Simulation summary

* LuCoC$_2$ (Amm2): r²SCANh net spin moment 0.00 μ_B/atom
* Ta2WRu5B2 (P4/mbm): DFT (r2SCAN) 5d-projected local density of states at the Fermi level per eV per tantalum atom 0.34, 5d-projected local density of states at the Fermi level per eV per tungsten atom 0.65, 4d-projected local density of states at the Fermi level per eV per ruthenium atom 0.17, 2p-projected local density of states at the Fermi level per eV per boron atom 0.021
* MgS(100) deposited on ScN(100): r²SCAN+rVV10 ideal work of separation (W$_{sep}$) 0.543 J m⁻², shortest interatomic distance across the interface 2.19 Å, interface dipole (ID) 0.574 eV
* Ti$_2$GeC MAX phase, (10$\bar{1}$1)-oriented surface: DFT (r2SCAN) surface energy 2.09 J m⁻²
* CaGa$_2$SnO$_6$ (R$\bar{3}$): DFT (r2SCAN) mean net atomic charge of Ca from Bader analysis 1.65 e, mean net atomic charge of Ga from Bader analysis 1.95 e, mean net atomic charge of Sn from Bader analysis 2.54 e, mean net atomic charge of O from Bader analysis -1.35 e
* Ga$_3$AlAs$_2$Sb$_2$ (Pmm2): DFT (r2SCAN) E$_{form}$ -0.33 eV atom⁻¹
* Cs$_2$U(PO$_4$)$_2$ (P$\bar{3}$m1): hybrid DFT (HSE06) calculated E$_g$ 3.33 eV
* IrAsTe (Pca2$_1$), (010)-oriented surface, 18.5 Å film: HISS+SOC surface EA 4.11 eV
* TlScP$_2$Se$_7$ (C2): r²SCAN+rVV10 calculated E$_g$ 1.68 eV
* MgTi4C4O (I4/mmm): DFT (r2SCAN) E$_{form}$ -1.27 eV atom⁻¹
* HgP$_2$ (P6$_3$/mmc): r²SCAN+rVV10 elastic stiffness C11 120 GPa, elastic stiffness C12 24.0 GPa, elastic stiffness C13 10.3 GPa, elastic stiffness C33 32.9 GPa, elastic stiffness C44 5.4 GPa
* CaF2-type uranium dinitride, negative charge carriers (e⁻): r²SCAN + SOC (remark: The undoped crystal's own electrons and holes change the coefficient by 10 μV/K or more up to 10¹⁹ per cm³ at 600 K and up to 10²⁰ at 900 K, and the second set's often at heavier doping and lower temperature too. Those values, of which some even have their sign reversed, hang on the gap, and on giving electrons and holes the same relaxation time. r2SCAN usually makes a gap too narrow. HSE06 gives these bands a gap of 1.35 eV) absolute Seebeck coefficient S(T = 900 K) at doping level N = 1e+18 cm⁻³ 126 μV/K, absolute Seebeck coefficient S(T = 900 K) at doping level N = 1e+19 cm⁻³ -7 μV/K, absolute Seebeck coefficient S(T = 900 K) at doping level N = 1e+20 cm⁻³ -412 μV/K, absolute Seebeck coefficient S(T = 900 K) at doping level N = 1e+21 cm⁻³ -275 μV/K